* MoO(PO4) (No. 9): r2SCAN+U constant-volume heat capacity (Cv, 50 K) 15.4 J/(mol K), constant-volume heat capacity (Cv, 100 K) 44.8 J/(mol K), constant-volume heat capacity (Cv, 200 K) 87.5 J/(mol K), constant-volume heat capacity (Cv, 298 K) 113.4 J/(mol K), constant-volume heat capacity (Cv, 600 K) 150.5 J/(mol K), constant-volume heat capacity (Cv, 1000 K) 164.5 J/(mol K)
* Y2Co2In (No. 15): r2SCAN energy above hull (E_hull) 104 meV atom⁻¹, cohesion energy 4.26 eV atom⁻¹, DOS at E_F 0.83 per eV per atom, bare electronic specific heat coefficient γ 9.75 mJ/(mol K²), crystallographic density D_x 6.68 g cm⁻³
* NbNiB2 (Pnma): r2SCAN, harmonic, at constant volume molar heat capacity at constant volume at 298 K (harmonic, r²SCAN) 72.0 J/(mol K)
* ZrMnB4 (No. 55): r2SCAN energy above hull (E_hull) 0.0 meV atom⁻¹, cohesion energy 6.32 eV atom⁻¹, DOS at E_F 0.25 per eV per atom, bare electronic specific heat coefficient γ 3.54 mJ/(mol K²), crystallographic density D_x 5.86 g cm⁻³
* Mg6Ir2Pd (No. 164): r2SCAN energy above hull (E_hull) 24 meV atom⁻¹, cohesion energy 3.59 eV atom⁻¹, DOS at E_F 0.22 per eV per atom, bare electronic specific heat coefficient γ 4.68 mJ/(mol K²), crystallographic density D_x 7.10 g cm⁻³, ΔE_f with SOC -0.401 eV atom⁻¹
* VMoO2 (No. 7): r2SCAN+U phonon entropy S_ph(50 K) 4.4 J/(mol K), phonon entropy S_ph(100 K) 19.2 J/(mol K), phonon entropy S_ph(200 K) 52.0 J/(mol K), phonon entropy S_ph(298 K) 80.4 J/(mol K), phonon entropy S_ph(600 K) 141.6 J/(mol K), phonon entropy S_ph(1000 K) 190.4 J/(mol K)
* Ba3LaSb2O9 (P-3m1): r2SCAN energy above hull (E_hull) 70 meV atom⁻¹, cohesion energy 5.31 eV atom⁻¹, DOS at E_F 0.09 per eV per atom, bare electronic specific heat coefficient γ 3.3 mJ/(mol K²), crystallographic density D_x 6.50 g cm⁻³, ΔE_f with SOC -2.590 eV atom⁻¹
* AgCo3Pd2Se8 (No. 160): r2SCAN energy above hull (E_hull) 14 meV atom⁻¹, cohesion energy 3.57 eV atom⁻¹, DOS at E_F 0.46 per eV per atom, bare electronic specific heat coefficient γ 15.1 mJ/(mol K²), crystallographic density D_x 6.95 g cm⁻³